Simulation summary

Ca3PdIn3Si2 (space group P-62m, no. 189)
functional: DFT-r2SCAN
quadrupole coupling size (Pd): 73.6 MHz
highest NQR line (Pd): 22.1 MHz
field gradient Vzz (In): -8.46 ×10²¹ V/m²
field gradient's asymmetry (In): 0.23
quadrupole coupling size (In): 158 MHz
highest NQR line (In): 26.2 MHz